1. NbRh2Al3 (P4/mmm): DFT-PBEsol volume of the conventional unit cell 85.22 Å³, number of atoms in the cell 6
2. Li4Dy3BiS8 (R-3m): DFT-r2SCAN unit-cell volume (hexagonal axes, 48 atoms) 992.6 Å³
3. GeSi8C3 (Cm): DFT-PBE cell volume (24 atoms) 392.1 Å³
4. LaPbNaCl6 (P-31c, no. 163): r2SCAN+rVV10 cell volume (Z = 2) 534.8 Å³, volume per atom 29.71 Å³
5. FeYF6 (Fm-3m, no. 225): r2SCAN+rVV10 volume of the unit cell 549.5 Å³, number of atoms in the cell 32
6. BN (P-6m2): DFT (LDA) cell volume (Z = 2) 34.86 Å³
7. CdK4AsP (R3m, no. 160): DFT-r2SCAN unit cell volume (hexagonal axes) 782.5 Å³, number of atoms in the cell 21
8. CuYSe2 (P3m1, no. 156): MACE-MPA-0 (machine-learned potential) volume of the unit cell (4 atoms) 94.85 Å³, volume per atom 23.71 Å³
9. CO2 (P6222, no. 180): DFT-HSE06 cell volume V (9 atoms) 71.40 Å³
10. Al3Mo3NbTi (Pmm2, no. 25): DFT-PBEsol unit cell volume (8 atoms) 123.7 Å³
11. La12YAl3 (P4/mmm): DFT-r2SCAN unit-cell volume 517.1 Å³, number of atoms in the cell 16
12. HfZn3O5 (Pc, no. 7): DFT-r2SCAN volume of the conventional unit cell 828.7 Å³, number of atoms in the cell 72
13. VZr2HfO8 (P-4m2, no. 115): DFT-PBEsol unit cell volume (12 atoms) 126.3 Å³
14. ZnPbSeTe (R3m, no. 160): DFT-PBEsol unit cell volume (hexagonal axes, Z = 3) 396.2 Å³, volume per atom 33.02 Å³
15. AlIr2YCa (C2, no. 5): DFT-HSE06 volume of the unit cell 201.3 Å³, number of atoms in the cell 10
16. Al2Ga3In2Sb7 (R3m, no. 160): DFT-r2SCAN unit-cell volume (hexagonal axes) 1296 Å³, number of atoms in the cell 42, volume per atom 30.85 Å³
17. HoGa3 (Pm-3m): DFT-r2SCAN unit cell volume 74.96 Å³, number of atoms in the cell 4
18. Al3RhSrSi3 (Pmm2, no. 25): DFT-r2SCAN volume of the unit cell (Z = 1) 144.4 Å³
19. Ga2In3P4Sb (R3m, no. 160): N12 unit cell volume (hexagonal axes, 30 atoms) 736.6 Å³, volume per atom 24.55 Å³
20. bct Sn (I4/mmm): DFT-r2SCAN volume of the unit cell 54.56 Å³, number of atoms in the cell 2
21. WP (P-6m2, no. 187): DFT-PBEsol cell volume 28.55 Å³, number of atoms in the cell 2
22. Mg4FeHf (F-43m, no. 216): DFT-r2SCAN (remark: not the ground state) cell volume 479.9 Å³, number of atoms in the cell 24
23. K (Im-3m, no. 229): DFT-PBEsol volume of the conventional unit cell 141.8 Å³, number of atoms in the cell 2
24. Pb3GeTe4 (P4/mmm): GFN1-xTB (tight binding) cell volume 225.9 Å³, number of formula units Z 1, volume per atom 28.24 Å³